Simulation summary

At the r2SCAN+U+rVV10 level, RbNiCrCl6 (P312) shows a NV (300 K) of 9.8e+20 cm⁻³, an energy offset ΔE to the next same-spin valence band of 0.00 eV and a ΔE to VB top of opposite spin of 0.02 eV.
According to r2SCAN+rVV10, RbPuTeBr2 (Cmcm) has a NV (300 K) of 3.9e+19 cm⁻³, an energy offset ΔE to the next same-spin valence band of 0.00 eV and a ΔE to VB top of opposite spin of 1.07 eV.
According to DFT-r2SCAN, Cs2Cu3HfF12 (R-3m) has a NV (300 K) of 6.2e+20 cm⁻³, an energy offset ΔE to the next same-spin valence band of 0.02 eV and a ΔE to VB top of opposite spin of 0.03 eV.
At the r2SCAN+U level, Sr2YMoO6 double perovskite shows a NV (300 K) of 1.4e+20 cm⁻³, an energy offset ΔE to the next same-spin valence band of 0.00 eV and a ΔE to VB top of opposite spin of 1.85 eV.
At the DFT-r2SCAN level, Rb3CePu2O9 (Cm) shows a NV (300 K) of 5.5e+20 cm⁻³, an energy offset ΔE to the next same-spin valence band of 0.17 eV and a ΔE to VB top of opposite spin of 1.04 eV.
At the r2SCAN+U level, Sr3MnFeO7 (I4mm) shows a NV (300 K) of 4.3e+19 cm⁻³, an energy offset ΔE to the next same-spin valence band of 0.00 eV and a ΔE to VB top of opposite spin of 0.50 eV.
At the r2SCAN+U level, NiAlCrO4 (P41) shows a NV (300 K) of 1.2e+21 cm⁻³, an energy offset ΔE to the next same-spin valence band of 0.00 eV and a ΔE to VB top of opposite spin of 0.71 eV.
According to r2SCAN+U, MnHfV2O6 (P1) has a NV (300 K) of 2.9e+20 cm⁻³, an energy offset ΔE to the next same-spin valence band of 0.09 eV and a ΔE to VB top of opposite spin of 0.77 eV.
At the r2SCAN+rVV10 level, Cs3Li2PuCl9 (P-3m1) shows a NV (300 K) of 4.4e+20 cm⁻³, an energy offset ΔE to the next same-spin valence band of 0.00 eV and a ΔE to VB top of opposite spin of 0.00 eV.
According to r2SCAN+rVV10, K2NaGdCl6 (Fm-3m) has a NV (300 K) of 6.4e+20 cm⁻³, an energy offset ΔE to the next same-spin valence band of 0.00 eV and a ΔE to VB top of opposite spin of 0.00 eV.
At the r2SCAN+U level, ZnGa2VO6 (C2/c) shows a NV (300 K) of 3.9e+20 cm⁻³, an energy offset ΔE to the next same-spin valence band of 0.08 eV and a ΔE to VB top of opposite spin of 1.48 eV.
At the DFT-r2SCAN level, FrCr5Se8 (C2/m) shows a NV (300 K) of 9.1e+19 cm⁻³, an energy offset ΔE to the next same-spin valence band of 0.01 eV and a ΔE to VB top of opposite spin of 0.25 eV.
According to r2SCAN+rVV10, AgHgNpCl6 (P312) has a NV (300 K) of 4.5e+20 cm⁻³, an energy offset ΔE to the next same-spin valence band of 0.07 eV and a ΔE to VB top of opposite spin of 1.33 eV.
At the DFT-r2SCAN level, Sr2EuBiO6 (R-3) shows a NV (300 K) of 2.4e+20 cm⁻³, an energy offset ΔE to the next same-spin valence band of 0.00 eV and a ΔE to VB top of opposite spin of 0.94 eV.
According to r2SCAN+U, KMnF4·H2O (C2/c) has a NV (300 K) of 1.3e+21 cm⁻³, an energy offset ΔE to the next same-spin valence band of 0.00 eV and a ΔE to VB top of opposite spin of 0.33 eV.